DFT results

crystal, symmetry, method, result
RbK2RhH6, Fm-3m, DFT (r2SCAN), H NQR frequency ν_NQR (highest line) 0.064 MHz
cubic Fr₂CuScCl₆ (francium copper scandium chloride), Fm3̄m, r2SCAN+rVV10, Cl NQR frequency ν_NQR (highest line) 8.98 MHz